DFT results

r2SCAN+U+rVV10 predicts that NiTeF$_2$ (space group R$\bar{3}$m, No. 166) has a free-carrier plasma energy without interband screening of 6.51 eV, a minimum Drude plasma frequency over polarization directions of 0.03 eV, an energy of the lowest plasmon mode of 4.77 eV, an interband absorption onset energy of 2.07 eV, a width Δ(ħω) of the transparency band above the plasmon of 0.45 eV and a −Re(ε)/Im(ε) at a wavelength of 633 nm of 6.7.

r2SCAN gives Zn$_{13}$Al$_3$ (space group Amm2, No. 38) a free-carrier plasma energy without interband screening of 8.38 eV, a minimum Drude plasma frequency over polarization directions of 6.81 eV, an energy of the lowest plasmon mode of 12.93 eV, a −Re(ε)/Im(ε) at a wavelength of 633 nm of 1.2, a solar-weighted absorptance of an optically thick sample of 15 % and a daylight transmittance of a 10 nm film of 8 %.

r2SCAN predicts that MgZn$_{14}$Ga (space group Amm2, No. 38) has a free-carrier plasma energy without interband screening of 7.55 eV, a minimum Drude plasma frequency over polarization directions of 6.66 eV, an energy of the lowest plasmon mode of 12.74 eV, a −Re(ε)/Im(ε) at a wavelength of 633 nm of 0.82, a solar-weighted absorptance of an optically thick sample of 19 % and a daylight transmittance of a 10 nm film of 7 %.

r2SCAN gives ScAg$_6$Al$_6$ (space group Immm, No. 71) a free-carrier plasma energy without interband screening of 3.94 eV, a minimum Drude plasma frequency over polarization directions of 3.53 eV, an energy of the lowest plasmon mode of 11.94 eV, a −Re(ε)/Im(ε) at a wavelength of 633 nm of 0.28, a solar-weighted absorptance of an optically thick sample of 34 % and a daylight transmittance of a 10 nm film of 17 %.

r2SCAN gives half-Heusler ZrNiSb a free-carrier plasma energy without interband screening of 4.46 eV, an energy of the lowest plasmon mode of 16.72 eV, a solar-weighted absorptance of an optically thick sample of 57 %, a daylight transmittance of a 10 nm film of 34 % and a mean imaginary part of the interband dielectric function from 800 to 2500 nm of 5.3.

r2SCAN gives rock salt EuO a free-carrier plasma energy without interband screening of 1.28 eV, an energy of the lowest plasmon mode of 13.31 eV, a solar-weighted absorptance of an optically thick sample of 68 %, a daylight transmittance of a 10 nm film of 65 % and a mean imaginary part of the interband dielectric function from 800 to 2500 nm of 11.

r2SCAN gives Sr$_2$AgHg (space group Amm2, No. 38) a free-carrier plasma energy without interband screening of 3.80 eV, a minimum Drude plasma frequency over polarization directions of 3.35 eV, an energy of the lowest plasmon mode of 4.01 eV, a width Δ(ħω) of the transparency band above the plasmon of 0.00 eV, a −Re(ε)/Im(ε) at a wavelength of 633 nm of 1.3 and a solar-weighted absorptance of an optically thick sample of 31 %.

r2SCAN predicts that La$_2$Pd$_4$Zn$_3$Ge (space group P$\bar{4}$m2, No. 115) has a free-carrier plasma energy without interband screening of 3.82 eV, a minimum Drude plasma frequency over polarization directions of 2.75 eV, an energy of the lowest plasmon mode of 11.49 eV, a −Re(ε)/Im(ε) at a wavelength of 633 nm of 0.44, a solar-weighted absorptance of an optically thick sample of 38 % and a daylight transmittance of a 10 nm film of 33 %.

r2SCAN gives Mg$_2$Rh$_3$Ga (space group P$\bar{3}$m1, No. 164) a free-carrier plasma energy without interband screening of 6.17 eV, a minimum Drude plasma frequency over polarization directions of 5.78 eV, an energy of the lowest plasmon mode of 17.39 eV, a −Re(ε)/Im(ε) at a wavelength of 633 nm of 0.20, a solar-weighted absorptance of an optically thick sample of 38 % and a daylight transmittance of a 10 nm film of 32 %.

r2SCAN predicts that W$_2$Ir$_9$Pd (space group P4/mmm, No. 123) has a free-carrier plasma energy without interband screening of 5.35 eV, a minimum Drude plasma frequency over polarization directions of 3.80 eV, a −Re(ε)/Im(ε) at a wavelength of 633 nm of 0.01, a solar-weighted absorptance of an optically thick sample of 30 %, a daylight transmittance of a 10 nm film of 8 % and a spectral width of the indefinite-permittivity range of 0.00 eV.

r2SCAN gives Cu3Au (space group Pmmn) a free-carrier plasma energy without interband screening of 7.92 eV, a minimum Drude plasma frequency over polarization directions of 7.26 eV, a −Re(ε)/Im(ε) at a wavelength of 633 nm of 0.85, a solar-weighted absorptance of an optically thick sample of 23 %, a daylight transmittance of a 10 nm film of 32 % and a spectral width of the indefinite-permittivity range of 0.00 eV.

r2SCAN predicts that PdIn (space group P2$_1$3, No. 198) has a free-carrier plasma energy without interband screening of 5.39 eV, an energy of the lowest plasmon mode of 11.63 eV, a −Re(ε)/Im(ε) at a wavelength of 633 nm of 0.42, a solar-weighted absorptance of an optically thick sample of 37 %, a daylight transmittance of a 10 nm film of 25 % and a mean imaginary part of the interband dielectric function from 800 to 2500 nm of 28.

r2SCAN gives CaYRhGe$_2$ (space group C2/m, No. 12) a free-carrier plasma energy without interband screening of 3.14 eV, a minimum Drude plasma frequency over polarization directions of 1.75 eV, an energy of the lowest plasmon mode of 14.95 eV, a solar-weighted absorptance of an optically thick sample of 50 %, a daylight transmittance of a 10 nm film of 31 % and a spectral width of the indefinite-permittivity range of 0.00 eV.

r2SCAN predicts that Sr$_2$AuAl$_6$Si$_4$ (space group R$\bar{3}$m, No. 166) has a free-carrier plasma energy without interband screening of 2.38 eV, a minimum Drude plasma frequency over polarization directions of 1.68 eV, an energy of the lowest plasmon mode of 13.97 eV, a solar-weighted absorptance of an optically thick sample of 58 %, a daylight transmittance of a 10 nm film of 29 % and a spectral width of the indefinite-permittivity range of 0.00 eV.

r2SCAN+rVV10 predicts that Cs$_2$BiTe$_3$ (space group Cmcm, No. 63) has a free-carrier plasma energy without interband screening of 2.54 eV, a minimum Drude plasma frequency over polarization directions of 0.12 eV, an energy of the lowest plasmon mode of 1.07 eV, an interband absorption onset energy of 1.04 eV, a width Δ(ħω) of the transparency band above the plasmon of 0.00 eV and a solar-weighted absorptance of an optically thick sample of 65 %.

r2SCAN predicts that Y$_4$PSe$_3$ (space group I4/mmm, No. 139) has a free-carrier plasma energy without interband screening of 4.99 eV, a minimum Drude plasma frequency over polarization directions of 3.13 eV, an energy of the lowest plasmon mode of 2.20 eV, a width Δ(ħω) of the transparency band above the plasmon of 0.25 eV, a −Re(ε)/Im(ε) at a wavelength of 633 nm of 1.4 and a solar-weighted absorptance of an optically thick sample of 40 %.

r2SCAN gives ordered ScIn$_{1.5}$Ga$_{1.5}$ (space group Pmmm, No. 47) a free-carrier plasma energy without interband screening of 5.96 eV, a minimum Drude plasma frequency over polarization directions of 5.71 eV, an energy of the lowest plasmon mode of 13.19 eV, a −Re(ε)/Im(ε) at a wavelength of 633 nm of 0.48, a solar-weighted absorptance of an optically thick sample of 31 % and a daylight transmittance of a 10 nm film of 15 %.

r2SCAN gives BaPd6Al12 (space group R-3m) a free-carrier plasma energy without interband screening of 2.38 eV, a minimum Drude plasma frequency over polarization directions of 2.08 eV, an energy of the lowest plasmon mode of 13.87 eV, a −Re(ε)/Im(ε) at a wavelength of 633 nm of 0.03, a solar-weighted absorptance of an optically thick sample of 39 % and a daylight transmittance of a 10 nm film of 17 %.

r2SCAN gives Mg$_2$NbPd$_8$ (space group C2/m, No. 12) a free-carrier plasma energy without interband screening of 3.10 eV, a minimum Drude plasma frequency over polarization directions of 2.69 eV, an energy of the lowest plasmon mode of 8.71 eV, a −Re(ε)/Im(ε) at a wavelength of 633 nm of 0.01, a solar-weighted absorptance of an optically thick sample of 37 % and a daylight transmittance of a 10 nm film of 13 %.

r2SCAN predicts that La$_4$PNS$_2$ (space group P2/m, No. 10) has a free-carrier plasma energy without interband screening of 3.48 eV, a minimum Drude plasma frequency over polarization directions of 3.32 eV, an energy of the lowest plasmon mode of 1.65 eV, a width Δ(ħω) of the transparency band above the plasmon of 0.60 eV, a solar-weighted absorptance of an optically thick sample of 59 % and a daylight transmittance of a 10 nm film of 82 %.

r2SCAN predicts that Ca$_4$Pd$_3$Ag (space group P4/mmm, No. 123) has a free-carrier plasma energy without interband screening of 4.76 eV, a minimum Drude plasma frequency over polarization directions of 4.66 eV, an energy of the lowest plasmon mode of 9.59 eV, a −Re(ε)/Im(ε) at a wavelength of 633 nm of 1.8, a solar-weighted absorptance of an optically thick sample of 30 % and a daylight transmittance of a 10 nm film of 51 %.

r2SCAN predicts that WTcIr2 (space group Cmcm) has a free-carrier plasma energy without interband screening of 5.28 eV, a minimum Drude plasma frequency over polarization directions of 4.52 eV, a solar-weighted absorptance of an optically thick sample of 40 %, a daylight transmittance of a 10 nm film of 12 %, a spectral width of the indefinite-permittivity range of 0.00 eV and a mean imaginary part of the interband dielectric function from 800 to 2500 nm of 37.

r2SCAN predicts that LaAuIn$_5$ (space group P4/mmm, No. 123) has a free-carrier plasma energy without interband screening of 5.20 eV, a minimum Drude plasma frequency over polarization directions of 4.41 eV, an energy of the lowest plasmon mode of 11.73 eV, a −Re(ε)/Im(ε) at a wavelength of 633 nm of 0.67, a solar-weighted absorptance of an optically thick sample of 30 % and a daylight transmittance of a 10 nm film of 20 %.

r2SCAN predicts that NbCo$_2$B$_4$ (space group Immm, No. 71) has a free-carrier plasma energy without interband screening of 4.25 eV, a minimum Drude plasma frequency over polarization directions of 3.49 eV, an energy of the lowest plasmon mode of 23.50 eV, a solar-weighted absorptance of an optically thick sample of 45 %, a daylight transmittance of a 10 nm film of 21 % and a spectral width of the indefinite-permittivity range of 0.00 eV.